| Formula | Space group | System | Functional | Isomer shift against InSb (Sb) [mm/s] | Quadrupole coupling (Sb) [mm/s] | Field gradient Vzz (Sb) [×10²¹ V/m²] | Field gradient's asymmetry (Sb) |
|---|---|---|---|---|---|---|---|
| Hf5Ru6Sb | Immm | 121Sb Mössbauer spectrum | DFT (r2SCAN) | 3.38 | -0.96 | 2.19 | 0.16 |
| ZnSbF₆ | R3̄ | 121Sb Mössbauer spectrum | DFT (r2SCAN) | -2.67 | 0.38 | -0.86 | 0.00 |
| K₂MnSb₂Se₆ | C2/m | 121Sb Mössbauer spectrum | r2SCAN+rVV10 | -6.09 | -0.34 | 0.78 | 0.32 |
| AuInSb₂ | P2/m | 121Sb Mössbauer spectrum | r2SCAN+rVV10 | -1.62 | -3.12 | 7.12 | 0.89 |
| Fe₃Sb₂O₄Br₄ | Cmce | 121Sb Mössbauer spectrum | r2SCAN+rVV10 | -4.28 | 17.11 | -39.0 | 0.52 |
| HgSbI | C2/m | 121Sb Mössbauer spectrum | r2SCAN+rVV10 | -2.80 | 6.32 | -14.4 | 0.62 |
| LaSbO | C2/m | 121Sb Mössbauer spectrum | DFT (r2SCAN) | -1.43 | 15.89 | -36.2 | 0.03 |
| Ti₃Nb₃Sb₂ | R32 | 121Sb Mössbauer spectrum | DFT (r2SCAN) | 3.16 | -0.22 | 0.49 | 0.00 |
| Ba₂Pd₂SbAs | P6̄m2 | 121Sb Mössbauer spectrum | r2SCAN+rVV10 | 1.31 | 6.55 | -14.9 | 0.00 |
| Mn₂Am₃Sb₃O₁₄ | R3̄m | 121Sb Mössbauer spectrum | DFT (r2SCAN) | 7.82 | 6.13 | -14.0 | 0.13 |
| CsBaSb | P63/mmc | 121Sb Mössbauer spectrum | r2SCAN+rVV10 | 1.22 | -0.52 | 1.18 | 0.00 |